DFT results

According to r²SCAN+rVV10, hexagonal Sc3Sb2Te in No. 194 has a bulk modulus of 72 GPa.

At the r²SCAN+rVV10 level, monoclinic AgBSe2 in No. 8 shows an energy of formation of -0.05 eV per atom.

According to r²SCAN+rVV10, Co2FeAl(110) (Fm-3m)/CaSnO3(001) (Pnma) (remark: this method failed a lab check: work of separation) has a work of separation of 2.31 J/m².

According to DFT-r2SCAN, orthorhombic CoGaGe2 in No. 63 has a colour CIELAB (L*) of 79, a colour CIELAB (a*) of 1, a colour CIELAB (b*) of -1 and a colour CIELAB (C*) of 1.

According to DFT-r2SCAN, Ti32Zr26W24B18 amorphous alloy (at.%) (remark: a learned potential made the glass; this method failed its lab check) has a total thermal conductivity at 300 K of 4.65 W/(m K), an electronic thermal conductivity at 300 K of 4.15 W/(m K) and a vibrational thermal conductivity at 300 K of 0.50 W/(m K).

At the r²SCAN+rVV10 level, orthorhombic dirubidium tetrathiomolybdate in No. 62 shows a rms displacement at 298 K (Rb, a) of 0.157 Å, a rms displacement at 298 K (Rb, b) of 0.165 Å, a rms displacement at 298 K (Rb, c) of 0.169 Å, a rms displacement at 298 K (Mo, a) of 0.124 Å, a rms displacement at 298 K (Mo, b) of 0.120 Å and a rms displacement at 298 K (Mo, c) of 0.123 Å.

According to HSE06 with spin–orbit coupling, p-type carriers in cubic Ba2BiInO6 in No. 225 has a highest power factor over relaxation time (900 K) of 100 ×10¹⁰ W/(m K² s).

At the DFT-r2SCAN level, rhombohedral VO3 in No. 166 (remark: doubtful) shows a net moment of 0.25 μB per atom.

At the DFT-r2SCAN level, triclinic Lu2ZrO5 in No. 2 shows a bulk modulus of 162 GPa.

According to r²SCAN, of the electrons alone, at long wavelengths, tetragonal Ba4Hf3O10 in No. 139 has a birefringence of 0.008 and a refractive index of 2.051.

According to DFT-r2SCAN, Fr2AsOCl3F2 in Cm has a mean electronic relative permittivity of 2.570 and a long-wavelength refractive index (mean over directions) of 1.603.

At the DFT-HSE06 level, a Li-on-Sr substitution in orthorhombic strontium orthogermanate in No. 33 (at (0.2, 0.71, 0.14), Wyckoff 4a) shows a transition level above valence band (+1/-1) of 0.96 eV and a transition level below conduction band (+1/-1) of 4.51 eV.

At the r²SCAN+rVV10 level, orthorhombic IrBi2 in No. 58 shows a unscreened plasma energy of free electrons of 4.04 eV, a least unscreened plasma energy over polarisations of 3.45 eV, a lowest plasmon of 17.53 eV, a sunlight absorbed by an opaque piece of 48 %, a daylight through a 10 nm film of 20 % and a width of hyperbolic range of 0.00 eV.

According to DFT-HSE06, orthorhombic Mn2PtB2 in No. 65 has a lowest optical phonon at the zone centre (negative if imaginary) of 155.5 cm⁻¹.

At the DFT-r2SCAN level, hexagonal CaEu2Ag3Pb3 in No. 187 shows a states at the Fermi level per eV per atom of its element (Ca 3d) of 0.15, a states at the Fermi level per eV per atom of its element (Eu 5d) of 0.27, a states at the Fermi level per eV per atom of its element (Eu 4f) of 1.30, a states at the Fermi level per eV per atom of its element (Ag 4d) of 0.040, a states at the Fermi level per eV per atom of its element (Pb 6s) of 0.012 and a states at the Fermi level per eV per atom of its element (Pb 6p) of 0.36.

At the DFT-PBEsol level, orthorhombic ZrTi4N6 in No. 63 shows a resistivity at 300 K of 74.0 μΩ cm.

According to r²SCAN with spin–orbit coupling, rhombohedral Bi2Sn3Se6 in No. 166 (remark: The undoped crystal's own electrons and holes change the coefficient by 10 μV/K or more up to 10¹⁹ per cm³ at 300 K, up to 10²⁰ at 600 K and up to 10²⁰ at 900 K, and the second set's often at heavier doping and lower temperature too. Those values hang on the overlap, and on giving electrons and holes the same relaxation time. r2SCAN can close a real gap. HSE06 gives these bands a gap of 0.06 eV) has a undoped Seebeck coefficient with scattering by density of states (300 K) of 24 μV/K, a undoped Seebeck coefficient with scattering by density of states (600 K) of -31 μV/K and a undoped Seebeck coefficient with scattering by density of states (900 K) of -51 μV/K.

At the DFT-r2SCAN level, NaYSiS4 in P21 (at 300 K) shows a lattice thermal conductivity (a) of 1.0 W/(m K), a lattice thermal conductivity (b) of 0.82 W/(m K) and a lattice thermal conductivity (c) of 0.47 W/(m K).

According to DFT-r2SCAN, a statistically disordered mixed crystal of Al0.25Fe0.75Pt3 in No. 221 has a mixing energy of 1.0 meV/atom, an interaction parameter of 0.022 eV per shared site, a density of 17.94 g/cm³ and a volume above Vegard's law of 0.0 %.

At the r²SCAN+rVV10 level, YTe3 in Cmcm (wavelength: 633, thickness: 10) shows a least plasma energy over polarisations of 0.62 eV, a ratio of the second-greatest to the greatest of the three principal plasma energies of 0.96, a reflectance at 633 nm of 64 %, a plasmonic quality −ε1/ε2 at 633 nm of 1.09, a lightness L* of 73 and a redness a* of 17.

At the r²SCAN+rVV10 level, the (001) surface of In4As3Te in I-42m (ending in half a plane of As over 2 In) shows a surface energy of 0.61 J/m².

At the DFT-r2SCAN level, SrMgZnIn2 in I4mm shows a permittivity at 633 nm (ε1) of -4.7 and a permittivity at 633 nm (ε2) of 17.

According to DFT (LDA), orthorhombic Ti2Ge in No. 69 has a calculated band gap of 0.00 eV.

At the DFT-HSE06 level, Sr2Ru4Ge2AsP in Amm2 shows a bulk modulus of 87 GPa.

At the r²SCAN with HSE06 band edges level, an In-on-S antisite in monoclinic RbIn5S8 in No. 12 (Wyckoff 4i, at 0.26 0 0.35 in direct coordinates) (remark: further charges may be stable) shows an emission width at 300 K (hole capture at charge +1) of 0.39 eV.

At the DFT-HSE06 level, a P-on-Al substitution in a-Al42.86O42.86N14.29 (site-averaged) (remark: this method failed its lab check in oxides; a learned potential made the glass) shows a transition level above valence band (+2/+1) of 3.43 eV, a transition level below conduction band (+2/+1) of 1.14 eV, a transition level above valence band (+1/0) of 1.94 eV, a transition level below conduction band (+1/0) of 2.63 eV, a transition level above valence band (+2/0) of 2.69 eV and a transition level below conduction band (+2/0) of 1.88 eV.

According to DFT-r2SCAN, orthorhombic NbAl2 in No. 65 has a states at the Fermi level per eV per atom of its element (Nb 4d) of 0.93 and a states at the Fermi level per eV per atom of its element (Al 3p) of 0.11.

According to DFT-r2SCAN, tetragonal La2YSi2 in No. 127 has a net moment of 0.19 μB per atom.

At the DFT-PBEsol level, tetragonal ordered In0.4Ga0.4Al0.2As in No. 119 shows a lowest optical phonon at the zone centre (negative if imaginary) of 45.73 cm⁻¹, a mean lattice thermal conductivity at 300 K of 15.36 W/(m K), a lattice thermal conductivity across the c axis at 300 K of 17.71 W/(m K) and a mean lattice thermal conductivity at 300 K with a single isotope of each element of 15.42 W/(m K).

At the DFT-HSE06 level, a neutral missing Pt atom (5-fold site) in tetragonal Sr2Pt3AuGe4 in No. 115 (cell size N_atoms = 30) shows a density of states within about 0.4 eV of the Fermi level of 0.355 states/eV per atom.

At the DFT-r2SCAN level, tetragonal Mn5FeCo4 in No. 123 shows a bulk modulus of 170 GPa.

At the WC level, Au6InAl in P4/mmm shows a density of states within about 0.2 eV of the Fermi level of 0.323 states/eV per atom.